CuAu6Al3 [P2_1/m] by DFT-r2SCAN -> energy above the ground-state hull 64 meV per atom, E_coh per atom 3.76 eV atom⁻¹, density of states at the Fermi energy 0.26 per eV per atom, bare electronic specific heat coefficient γ 6.1 mJ/(mol K²), crystal density 12.74 g/cm³, formation energy with SOC -0.255 eV atom⁻¹
Mn2Ir5SiB2 [P4/mbm] by DFT-r2SCAN -> energy above the ground-state hull 0.0 meV per atom, E_coh per atom 6.46 eV atom⁻¹, density of states at the Fermi energy 0.15 per eV per atom, bare electronic specific heat coefficient γ 3.6 mJ/(mol K²), crystal density 14.91 g/cm³, formation energy with SOC -0.523 eV atom⁻¹
GeSb3Se6 [R3] by r²SCAN+rVV10 -> energy above the ground-state hull 117 meV per atom, E_coh per atom 3.03 eV atom⁻¹, density of states at the Fermi energy 0.30 per eV per atom, bare electronic specific heat coefficient γ 7.1 mJ/(mol K²), crystal density 5.04 g/cm³, formation energy with SOC -0.165 eV atom⁻¹
Ti4ZnAl11 [P4mm] by DFT-r2SCAN -> energy above the ground-state hull 15 meV per atom, E_coh per atom 4.15 eV atom⁻¹, density of states at the Fermi energy 0.30 per eV per atom, bare electronic specific heat coefficient γ 11.4 mJ/(mol K²), crystal density 3.71 g/cm³